{"compound": "Fe6InGe", "space_group": "P4/mmm", "method": "PET-OMat-S (machine-learned potential)", "bulk modulus [GPa]": 126}
{"compound": "CsAgTc₂O₈", "space_group": "C2/m", "method": "r²SCAN + SOC", "SOC-induced valence-band spin splitting [meV]": 0.00, "valence-band spin-splitting coefficient α [eV Å]": 0.00, "spin splitting ΔCB [meV]": 0.00, "conduction-band spin-splitting constant α [eV Å]": 0.00}